When cadmium substituting for gold in RbKAuAs [Ama2, #40] (on 1 of 8 sublattice sites) is calculated with N12 (remark: doubtful: it includes the strain energy of another functional's geometry), the substitutional energy is 1.15 eV. We ran HSE06 hybrid DFT on Ba6AsSe3S2 [C2/m, #12] and found that its theoretical min. direct gap is 1.19 eV.